crystal & symmetry & theory & result \\
\hline
Ti2IBr2Cl & #31 & r2SCAN+U+rVV10 & conventional cell volume (12 atoms) 346.4 Å³; volume per atom 28.87 Å³ \\
AlAuTe2 & #122 & DFT-PBEsol & volume of the unit cell 471.4 Å³; number of atoms in the cell 16 \\
Cd3S2Se & #8 & DFT (LDA) & cell volume V 610.1 Å³; number of atoms in the cell 24 \\
CoLa2 & #166 & MACE-MPA-0 (machine-learned potential) & unit cell volume (hexagonal axes, Z = 3) 266.9 Å³; volume per atom 29.65 Å³ \\
Ba2Hf3O8 & C2/m & DFT-PBEsol & unit-cell volume (Z = 2) 415.9 Å³ \\
TiS2 & #160 & rVV10 & volume of the conventional unit cell (hexagonal axes, 9 atoms) 176.5 Å³; volume per atom 19.61 Å³ \\
Co2MoTi3 & #42 & PET-OMat-S (machine-learned potential) & volume of the unit cell (24 atoms) 344.2 Å³; volume per atom 14.34 Å³ \\
InBiS3 & #36 & rVV10 & cell volume (Z = 4) 551.8 Å³ \\
AlK2H5 & #123 & DFT-HSE06 & unit-cell volume 124.2 Å³; number of atoms in the cell 8 \\
Fe3Co2Pt & Cmmm & SevenNet-l3i5 (machine-learned potential) & cell volume (Z = 2) 145.6 Å³ \\
γ-CuI & - & r2SCAN+D4 & conventional cell volume 215.2 Å³; number of formula units Z 4 \\
B2 RuZr & - & WC & unit cell volume 33.93 Å³; number of formula units Z 1 \\
Pt6Ag3AuCu4 & P1 & PET-OMAD-S (machine-learned potential) & unit-cell volume (Z = 1) 202.5 Å³ \\
Bi2O2Se & I4/mmm & CHGNet 0.3.0 (machine-learned potential) & unit cell volume (10 atoms) 192.2 Å³ \\
Y2HfS5 & Pnma & r2SCAN+rVV10 & conventional cell volume (Z = 4) 640.6 Å³; volume per atom 20.02 Å³ \\
Al2PSb & #160 & DFT-PBEsol & conventional cell volume (hexagonal axes) 591.6 Å³; number of formula units Z 6 \\